First-principles data

karrooite (MgO5Ti2) [Cmcm]
functional: r²SCAN
Frohlich mass (hole): 1.8 m_e
Frohlich mass (electron): 2.6 m_e

SbAsS3 [Pmn21]
functional: LDA
mean electron mass: 0.43 m_e

orthorhombic FeGaO3, (010) slab, outermost layer O, subsurface half a plane of O and Fe
functional: r²SCAN+U
moment within spheres of topmost atoms (Fe): 3.70 μB

amorphous ZnSnO3, H on O's site, mean over sites
functional: r²SCAN
remark: the same calculation in HSE06 failed its lab check; a learned potential made the glass
transition level above valence band (+1/-1): 1.81 eV

monoclinic Br3LiSn [P2_1/m], under +1.12% shear between [100] and [010]
functional: PBEsol
lowest optical phonon at the zone centre (negative if imaginary): 24.11 cm⁻¹
mean electronic relative permittivity: 4.259
long-wavelength refractive index (mean over directions): 2.064

orthorhombic C4TaTi3 [Cmmm]
functional: r²SCAN
energy of formation: -0.96 eV/atom

orthorhombic Ru6Si5Zr [Cmmm]
functional: PBEsol
density of states within about 0.4 eV of the Fermi level: 0.286 states/eV per atom
shear modulus (Hill average): 104.5 GPa
Young's modulus (Hill average): 276.6 GPa
Poisson's ratio (Hill average): 0.323
longitudinal speed of sound in a polycrystal: 6.705 km/s
transverse speed of sound in a polycrystal: 3.429 km/s

orthorhombic HfO3 [Cmcm]
functional: r²SCAN+D3(BJ)
volume: 11.5 Å³/atom